Simulation summary

- BrINa4O (I4mm): MACE-MPA-0 (machine-learned potential) unit cell volume (14 atoms) 339.5 Å³
- InIr2Y (P63/mmc): r²SCAN cell volume V 158.5 Å³, number of atoms in the cell 8
- BiSb3Se6 (P21/m): GGA-PBEsol unit-cell volume 547.6 Å³, number of formula units Z 2, volume per atom 27.38 Å³
- BNiRh2Y (P4/mmm): PET-MAD-S 1.6 (machine-learned potential) cell volume (Z = 1) 70.14 Å³
- Hg3SeTe2 (I-4m2): GGA-PBEsol unit-cell volume (12 atoms) 390.5 Å³, volume per atom 32.54 Å³
- HgP2Ru (R3m): GGA-PBE volume of the conventional unit cell (hexagonal axes) 254.0 Å³, number of atoms in the cell 12, volume per atom 21.17 Å³
- CdHg2Mg2Te5 (C2221): PET-OMAD-S (machine-learned potential) unit-cell volume 1360 Å³, number of formula units Z 4
- AsP2Pb2SbZn2 (C2): HSE volume of the unit cell 428.1 Å³, number of formula units Z 2
- Bi2CaMg2 (P-3m1): DFT-LDA volume of the conventional unit cell (Z = 1) 142.3 Å³
- CsLu7Se11 (Cmce): BEEF-vdW volume of the unit cell 4514 Å³, number of atoms in the cell 152
- inverse Heusler AlCoFe2: r²SCAN volume of the conventional unit cell (16 atoms) 186.6 Å³, volume per atom 11.66 Å³
- CsRaSn4 (F-43m): r²SCAN unit cell volume 826.3 Å³, number of formula units Z 4
- AlGeSe (P63mc): r2SCAN+rVV10 cell volume (12 atoms) 289.4 Å³
- CeSi4Th (P6/mmm): GGA-PBE unit-cell volume 120.7 Å³, number of formula units Z 1, volume per atom 20.11 Å³
- LiMgNaSe2 (P3m1): vdW-DF2 unit cell volume (Z = 1) 120.0 Å³
- GePt4Sn3Sr2 (P-4m2): r²SCAN volume of the conventional unit cell 224.3 Å³, number of formula units Z 1
- Ba3MnNbO7 (I4mm): r2SCAN+U volume of the unit cell 356.2 Å³, number of atoms in the cell 24
- N4NbTiZr (P2/m): r²SCAN unit cell volume 83.51 Å³, number of atoms in the cell 7
- Ag4Au5Zn (P2/m): HSE volume of the conventional unit cell 172.6 Å³, number of formula units Z 1
- AuIn12PtSr2 (I4/mmm): r²SCAN unit cell volume (32 atoms) 844.0 Å³
- CuGaHg2Te4 (I-42m): r²SCAN unit cell volume (16 atoms) 499.1 Å³, volume per atom 31.20 Å³
- SrTaTe3 (P63/mmc): GGA-PBEsol cell volume V 300.8 Å³, number of atoms in the cell 10, volume per atom 30.08 Å³
- B2CCo2Gd (I4/mmm): r²SCAN conventional cell volume 130.6 Å³, number of formula units Z 2
- Ag2BaSe3SnTe (P1): SevenNet-0 (machine-learned potential) unit cell volume 246.2 Å³, number of atoms in the cell 8